DFT results

Pd7S8 in P-4 by r2SCAN meta-GGA -> cell volume (15 atoms) 276.9 Å³
zinc-blende SiGe by PET-OMAD-S (machine-learned potential) -> cell volume 169.6 Å³, number of formula units Z 4
Ca2RuSnO6 in P4/mmm by DFT (PBE) -> cell volume (10 atoms) 127.3 Å³
CaMnSe2O8 in C2/m by r2SCAN0 -> cell volume 335.2 Å³, number of atoms in the cell 24
InSb4S7 in P-3m1 by r2SCAN+rVV10 -> cell volume 287.2 Å³, number of formula units Z 1
Ge2Si in P2/m by DFT (PBEsol) -> cell volume (12 atoms) 263.1 Å³
Ta in Im-3m by vdW-DF-cx -> cell volume (2 atoms) 35.60 Å³
KIrSe2 in P-3m1 by r2SCAN meta-GGA -> cell volume (4 atoms) 92.72 Å³, volume per atom 23.18 Å³
Ga2CS in P3m1 by r2SCAN meta-GGA -> cell volume (4 atoms) 64.42 Å³
TaNb2P3 in Cm by DFT (PBEsol) -> cell volume 186.5 Å³, number of formula units Z 2
HfTiS4 in P-4m2 by DFT (PBE) -> cell volume 116.5 Å³, number of formula units Z 1, volume per atom 19.41 Å³
Ta3Pd in Pm-3n by HISS+SOC -> cell volume (8 atoms) 137.0 Å³, volume per atom 17.12 Å³